Calculated properties

NbNi2ScSn2 (space group I-42d) by r2SCAN+rVV10 -> magnetic moment per formula unit 0.00 μB
CoIn2MnO6 (space group R3) by r2SCAN+U -> magnetic moment 6.0 μB per formula unit
Co4Ni3 (space group I4/mmm) by PBEsol -> magnetic moment 8.33 μB/formula unit
BaZrF6 (space group R-3) by r²SCAN -> magnetic moment per formula unit 0.00 μB
Ba7Nb4O24RbSc4 (space group P-4m2) by r²SCAN (remark: the magnetic order is undecided) -> total spin moment per formula unit 0.94 μB
rock-salt NiO by PBEsol (remark: not the ground state; doubtful) -> magnetic moment 1.21 μB per formula unit
Ba3GaSr (space group P42/mnm) by r²SCAN -> net magnetic moment 0.00 μB per formula unit
O18Sr8 (space group P-1) by r²SCAN -> magnetic moment 0.00 μB/formula unit